Computed values

According to DFT (PBEsol), FeV₁₅ (Cmmm) has a volume of the conventional unit cell (Z = 2) of 406.1 Å³.
According to r2SCAN meta-GGA, Cr₆F₁₇H₂Li₂₁Mn₂Si₁₆ (I4/mmm) has a volume of the conventional unit cell of 1260 Å³, a number of formula units Z of 2 and a volume per atom of 9.840 Å³.